orthorhombic InMgBr3 (No. 62) by HSE → calculated Eg 2.82 eV
monoclinic CaOHAt (No. 12) by r²SCAN → energy above the convex hull 0.0 meV per atom, ρ 4.96 g cm⁻³, formation energy with SOC -1.845 eV atom⁻¹
tetragonal Mo4Hf4N3 (No. 123) by r²SCAN → volume per atom 14.0 Å^3/atom
orthorhombic FeCu2Se4 (No. 74) by r²SCAN → formation enthalpy -0.20 eV atom⁻¹
La4CoRu (P21/c) by r²SCAN → density of electronic states at εF 0.65 per eV per atom
orthorhombic Ca3AsN (No. 62) by HSE → calculated Eg 1.70 eV
orthorhombic ScCmO3 (No. 62) by r²SCAN → n(Sc 3d) per atom summed over filled states 1.2, occupied Sc 3d band center relative to the valence band maximum -2.85 eV, Cm 6d orbital occupancy per atom 1.2, centre of the filled Cm 6d band with respect to the valence band maximum -2.84 eV, Cm 5f orbital occupancy per atom 7.1, centre of the filled Cm 5f band with respect to the valence band maximum -0.75 eV
monoclinic Ga6Te5Se (No. 8) by r2SCAN+D4 → orientationally averaged effective hole mass (harmonic average) 0.393 m₀
beta-Hg3K2Ge2S8 by r2SCAN+rVV10 and r2SCAN → Raman shift of the strongest line 291 cm^-1, percentage of the total Raman spectral area in the strongest line 16, Raman efficiency (strongest line) 700 ×10⁻⁹ per cm per sr, spectrally integrated Raman efficiency (all bands) 4300 ×10⁻⁹ per cm per sr, average high-frequency dielectric constant ε∞ 5.09
rhombohedral CaCoSe2O8 (No. 148) by r2SCAN+U → elastic tensor component C15 4.3 GPa
cubic PtCaSi(100) slab (No. 198), Si termination above Ca by r²SCAN → average surface stress (fxx + fyy)/2 (positive in tension) 0.7 N/m
orthorhombic NiLu (No. 62) by r²SCAN → cell length a 6.961 Å, lattice parameter b 4.006 Å